Task: estimate the r2SCAN+rVV10 with HSE06 band edges result for the GaGeTe(0001)/rhombohedral MoS2(0001) heterojunction.
Answer: barrier height for holes going from the film to the substrate 0.87 eV and barrier height for electrons going from the substrate to the film 0.26 eV

Q: What does r2SCAN+rVV10 with HSE06 band edges give for the PbBr2(001)/GaAs(111)B heterojunction?
A: The barrier height for holes going from the film to the substrate is -2.02 eV and the barrier height for electrons going from the substrate to the film is 0.188 eV.

Q: What does r2SCAN+rVV10 with HSE06 band edges give for the hexagonal MoS2(0001)/AlAs(111)A heterojunction, coincidence cell 2?
A: The barrier height for holes going from the film to the substrate is -0.516 eV and the barrier height for electrons going from the substrate to the film is -1.05 eV.

Task: estimate the r2SCAN+rVV10 with HSE06 band edges result for the SnSe(100) (Pnma)/BaCu2Se2(001) heterojunction.
Answer: barrier height for holes going from the film to the substrate -0.697 eV and barrier height for electrons going from the substrate to the film -1.40 eV

Q: What does r2SCAN+rVV10 with HSE06 band edges give for Fm-3m CaF2(111) on Fm-3m CaO(100)?
A: The barrier height for holes going from the film to the substrate is -3.83 eV and the barrier height for electrons going from the substrate to the film is 0.352 eV.

Q: What does r2SCAN+rVV10 with HSE06 band edges give for the GdGaO3(100)/ferroelectric orthorhombic ZrO2(110) heterojunction (remark: 4f levels left out)?
A: The barrier height for holes going from the film to the substrate is 0.30 eV and the barrier height for electrons going from the substrate to the film is 0.62 eV.

Task: estimate the r2SCAN+rVV10 with HSE06 band edges result for the Sr2PdO3(001)/SrTiO3(110) heterojunction.
Answer: barrier height for holes going from the film to the substrate 1.86 eV and barrier height for electrons going from the substrate to the film 0.559 eV

Task: estimate the r2SCAN+rVV10 result for the CdSnP2(100)/InP(100) heterojunction, coincidence cell 2 (remark: not checked against measurements).
Answer: barrier height for holes going from the film to the substrate 0.06 eV and barrier height for electrons going from the substrate to the film -0.15 eV